Calculated properties

## InAsSe (C2/m)
the single-layer tool (HSE06, on r²SCAN+rVV10's structure) results
Eg (HSE06, freestanding monolayer): 0.89 eV